Calculations on Pd3MgK2S2 (P-3m1) with r²SCAN yield a unit cell volume (8 atoms) of 208.1 Å³.
Calculations on ScSb3Se2Te4 (R3m) with PBE+D3(BJ) yield a cell volume V (hexagonal axes) of 874.0 Å³ and a number of formula units Z of 3.
With MACE-MPA-0 (machine-learned potential), we obtain for RuSnSr2O6 (C2/m) a volume of the conventional unit cell of 265.4 Å³ and a number of formula units Z of 2.
With r²SCAN, we obtain for BeCdTe2 (P-4m2) a volume of the conventional unit cell (8 atoms) of 228.2 Å³ and a volume per atom of 28.53 Å³.
With N12, we obtain for HgNa2S2 (I4/mmm) a volume of the unit cell (Z = 2) of 256.2 Å³.
Calculations on Pt2Mo3W3 (P-4m2) with optPBE-vdW yield a volume of the unit cell of 127.0 Å³ and a number of atoms in the cell of 8.
Calculations on Sn4TlZn3Ba2 (P-4m2) with r2SCAN+SOC yield a unit cell volume of 271.8 Å³ and a number of formula units Z of 1.
Calculations on NbTaN (Cm) with PET-OMAD-S (machine-learned potential) yield a volume of the unit cell (Z = 6) of 236.8 Å³.
Calculations on C2H6N10S2 (P-1) with r2SCAN+D3(BJ) yield a unit-cell volume of 208.8 Å³ and a number of formula units Z of 1.
With PET-OMat-S+D3(BJ) (machine-learned potential), we obtain for ZrCu2Se3 (P21/m) a unit-cell volume of 244.9 Å³, a number of formula units Z of 2 and a volume per atom of 20.41 Å³.
With AM05, we obtain for zinc dioxide (ZnO2) (Pa-3) a cell volume (Z = 4) of 116.1 Å³.
Calculations on Sc6Ir5 (Immm) with r2SCAN+SOC yield a cell volume V (Z = 2) of 392.4 Å³.